First-principles data

formula; space group; method; result
orthorhombic HfZr2Rh2CuAl3; Amm2; r2SCAN; "C44 78.4 GPa; C55 96.4 GPa; C66 100 GPa"
triclinic C20H24N2O6S2; P-1; r2SCAN+rVV10; "C44 9.0 GPa; C55 6.1 GPa; C66 8.4 GPa; C14 -1.2 GPa; C15 -2.5 GPa; C16 1.9 GPa"
monoclinic AuIrS4; P2/m; r2SCAN; C46 -11.4 GPa
SrCaLaSbO6; Pc; r2SCAN; "C11 220 GPa; C12 105 GPa; C13 86.9 GPa; C22 209 GPa; C23 78.1 GPa; C33 224 GPa"
orthorhombic K2CdPb; Cmcm; r2SCAN; "C44 14.9 GPa; C55 6.6 GPa; C66 4.6 GPa"
Fe2Pd6Cu; Fmmm; r2SCAN; "C11 226 GPa; C12 167 GPa; C13 131 GPa; C22 213 GPa; C23 159 GPa; C33 236 GPa"
Mg3HfZr2N6; C2/m; r2SCAN; C46 41.0 GPa
monoclinic SrGeO3; P21/c; r2SCAN; "C11 74.7 GPa; C12 33.9 GPa; C13 47.2 GPa; C22 174 GPa; C23 27.1 GPa; C33 82.4 GPa"
alpha-NaFeO2-type SrHfN2; R-3m; r2SCAN; "C11 340 GPa; C12 83.4 GPa; C13 73.4 GPa; C33 369 GPa; C44 111 GPa; C14 12.0 GPa"
alumohydrocalcite (CaAl2(CO3)2(OH)4·4H2O); -; r2SCAN+rVV10; "C45 1.1 GPa; C46 0.6 GPa; C56 -2.1 GPa"
orthorhombic La3MgO; Pmmm; r2SCAN+rVV10; "C11 79.5 GPa; C12 35.6 GPa; C13 21.5 GPa; C22 99.1 GPa; C23 26.7 GPa; C33 75.0 GPa"
double perovskite LiPr2IrO6; -; r2SCAN; "C44 82.4 GPa; C55 59.0 GPa; C66 64.5 GPa; C15 13.3 GPa; C25 -5.9 GPa; C35 -4.6 GPa"